First-principles data

Task: estimate the GAM result for Au6InSn (space group P-6m2, hexagonal) (remark: doubtful: it relaxed to a cell whose proportions differ from the given one's by over 8%).
Answer: formation energy from the elements -0.11 eV/atom

Q: What does r2SCAN give for AlAs2Ga3Sb2 (space group R3m, rhombohedral)?
A: The average volume per atom is 25.8 Å3/atom.

Q: What does r2SCAN give for C2KLuO6 (space group C2/c, monoclinic)?
A: The ⟨q_Bader⟩(K) is 0.89 e, the ⟨q_Bader⟩(Lu) is 2.33 e, the ⟨q_Bader⟩(C) is 2.37 e and the ⟨q_Bader⟩(O) is -1.33 e.

Q: What does PBEsol give for the (11-20) facet of NiPd2Sc4Zn (space group R-3m, rhombohedral) (thickness t = 9.2 Å)?
A: The electronic DOS in a window of about ±0.2 eV centered on the Fermi energy is 0.892 states/eV per atom.